Calculated properties

Rh2AgSn2 (P4/mbm), (101) surface, 11.4 Å film / HSE06 / calculated energy band gap 0.00 eV
Pb2ZnNSb (P21/m) / r2SCAN (remark: doubtful) / density of states within about 0.2 eV of the Fermi energy 0.305 states/eV per atom